Simulation summary

Q: What does HSE06+BSE give for Si2CN4 (space group Aea2) (+2.4% uniaxial strain along [100])?
A: The Eb (lowest direct exciton) is 1.607 eV and the index of refraction n at a wavelength of 589 nm accounting for electron-hole attraction is 1.899.

Task: estimate the r²SCAN+rVV10 result for amorphous Hf87Zr13 oxynitride with 6% N (remark: a learned potential made the glass).
Answer: volumetric mass density 8.92 g cm⁻³